First-principles data

| compound | symmetry | method | hole effective density of states (Nv) at 300 K [cm^-3] | ΔE to next VB (same spin) [eV] | energy spacing ΔE between the α- and β-spin valence-band tops [eV] |
|---|---|---|---|---|---|
| Ag2Cu(NO3)4 | P-1 | DFT-r2SCAN | 1.9e+20 | 0.03 | 0.19 |
| C26H22Cu3N8O10 | P-1, #2 | r²SCAN+rVV10 | 3.3e+20 | 0.07 | 0.00 |
| HgCuCs2F6 | I4/mmm, #139 | DFT-r2SCAN | 1.4e+20 | 0.58 | 0.12 |
| MoH2Br6 | P-1, #2 | r²SCAN+U+rVV10 | 5.8e+19 | 0.51 | 0.62 |
| PtMnLi4O6 | C2, #5 | r²SCAN+U | 1e+20 | 0.30 | 0.03 |
| Cs2NiFe(CN)6 (cesium nickel ferrocyanide) | Fm-3m, #225 | DFT-r2SCAN | 1.3e+21 | 0.00 | 0.02 |
| CrAg5Br8 | Cmmm, #65 | r²SCAN+U+rVV10 | 2.5e+19 | 0.01 | 0.05 |
| 3c-Fe7Se8 | - | DFT-r2SCAN | 2e+20 | 0.00 | 0.00 |
| CrFeAg2O4 | P-3m1, #164 | r²SCAN+U | 7.4e+19 | 0.01 | 0.28 |
| V2CuBaO7 | Pnma, #62 | DFT-r2SCAN | 1.6e+21 | 0.00 | 0.18 |
| AlMo4Te4Se4 | F-43m | DFT-r2SCAN | 3.7e+20 | 0.00 | 0.00 |
| Ti3NiZnMgO9 | P3, #143 | r²SCAN+U | 6.5e+20 | 0.00 | 0.05 |
| C6H14ClGdN10O7 | P-1, #2 | r²SCAN+rVV10 | 7.9e+20 | 0.01 | 0.01 |
| V2O2(CN2) | P-3m1 | DFT-r2SCAN | 2.9e+20 | 0.00 | 2.00 |
| Rb3Li2RhF9 | P-3m1 | DFT-r2SCAN | 1.5e+21 | 0.00 | 0.34 |
| Rb2MnBr3Cl | Ama2 | r²SCAN+U+rVV10 | 2e+20 | 0.00 | 0.48 |
| CrNaCs2O4 | P2_1, #4 | r²SCAN+U | 5.3e+20 | 0.00 | 2.40 |
| vanadium dioxide(R) | - | r²SCAN+U | 3.8e+20 | 0.00 | 0.72 |
| C7H10CoN2O11 | P-1, #2 | r²SCAN+U+rVV10 | 8.2e+20 | 0.20 | 0.11 |
| CaMnP2O8 | P-3, #147 | r²SCAN+U | 1.4e+20 | 0.29 | 0.05 |
| KPuSn2F8 | P-1 | DFT-r2SCAN | 4.6e+21 | 0.00 | 2.24 |
| VTl3Cl6 | P2_1/c, #14 | r²SCAN+U+rVV10 | 1e+20 | 0.09 | 0.53 |